1. CdSiP2 (space group I-42d), +1% biaxial strain in the (100) plane: PBEsol lowest optical phonon frequency at Γ (imaginary shown as negative) 65.01 1/cm, ⟨ε∞⟩ 11.13, isotropically averaged refractive index n(λ → ∞) 3.337; vs experiment: unstrained CdSiP2 (I-42d): refractive index = 3.379 (at 632.8 nm, along c, 300 K)
2. Ag2CsCl3 (space group Immm, no. 71): SevenNet-l3i5 (machine-learned potential) lowest optical phonon frequency at Γ (imaginary shown as negative) 30.28 1/cm